Computed values

Calculations on trigonal SnGe12Si3 [No. 156] with LDA yield a unit cell volume of 358.1 Å³ and a number of formula units Z of 1.
Calculations on tetragonal Ni2AuSi [No. 123] with LDA yield a unit cell volume (Z = 1) of 48.23 Å³.
With r2SCAN, we obtain for orthorhombic PdPt3GeSi [No. 51] a unit cell volume (12 atoms) of 181.4 Å³.
With PBEsol, we obtain for hexagonal PdTe a unit cell volume (4 atoms) of 84.09 Å³ and a volume per atom of 21.02 Å³.
Calculations on trigonal Li6Gd2UN6 [No. 162] with r2SCAN yield a unit cell volume of 173.4 Å³ and a number of formula units Z of 1.
Calculations on rhombohedral KLiTa2O6 [No. 146] with PBE yield a unit cell volume (hexagonal axes) of 382.4 Å³ and a number of formula units Z of 3.
With r2SCAN, we obtain for hexagonal TmBe3N3 [No. 194] a unit cell volume (Z = 2) of 124.2 Å³.
Calculations on monoclinic AmS2 [No. 11] with r2SCAN (remark: not the ground state) yield a unit cell volume (Z = 2) of 124.3 Å³ and a volume per atom of 20.72 Å³.
Calculations on CaHf2Zr3N6 [C2/m] with r2SCAN yield a unit cell volume of 291.8 Å³ and a number of atoms in the cell of 24.
Calculations on tetragonal BaU2O6 [No. 123] with r2SCAN+U yield a unit cell volume (9 atoms) of 158.8 Å³.
With r2SCAN, we obtain for trigonal Cu3Ni3SeS5 [No. 156] a unit cell volume of 193.3 Å³ and a number of atoms in the cell of 12.
Calculations on hexagonal Ba2TlPCl2 [No. 187] with PBEsol yield a unit cell volume (Z = 1) of 199.6 Å³.
Calculations on hexagonal In2GaAlO6 [No. 187] with SevenNet-l3i5 (machine-learned potential) yield a unit cell volume (10 atoms) of 116.3 Å³.
With r2SCAN+rVV10, we obtain for tetragonal KLaS4 [No. 125] a unit cell volume (Z = 2) of 297.1 Å³ and a volume per atom of 24.76 Å³.
With r2SCAN, we obtain for hexagonal La2MgAl3 [No. 194] a unit cell volume (Z = 2) of 283.3 Å³.
With rev-vdW-DF2, we obtain for trigonal PbBi4Te7 [No. 164] a unit cell volume (12 atoms) of 415.8 Å³.
With PET-MAD-S 1.6+D3(BJ) (machine-learned potential), we obtain for monoclinic Sr2MgI6 [No. 12] a unit cell volume (Z = 2) of 746.1 Å³.
With r2SCAN+rVV10, we obtain for monoclinic PdNi3GeSi3 [No. 6] a unit cell volume (8 atoms) of 103.4 Å³.
Calculations on orthorhombic GaAl3P3Sb [No. 38] with HSE06 yield a unit cell volume (16 atoms) of 359.4 Å³.
Calculations on Cd2SnO4 [Fd-3m] with PBEsol yield a unit cell volume (56 atoms) of 770.2 Å³ and a volume per atom of 13.75 Å³.
Calculations on orthorhombic Mg2SnO4 [No. 55] with SevenNet-l3i5 (machine-learned potential) yield a unit cell volume (Z = 2) of 161.5 Å³.
With r2SCAN, we obtain for cubic Fe7Rh [No. 229] a unit cell volume of 194.4 Å³ and a number of formula units Z of 2.
Calculations on D022 TaAl3 [No. 139] with PET-OMat-S (machine-learned potential) yield a unit cell volume (Z = 2) of 128.0 Å³.
Calculations on parascandolaite (KMgF3) with PBEsol yield a unit cell volume (Z = 1) of 63.31 Å³.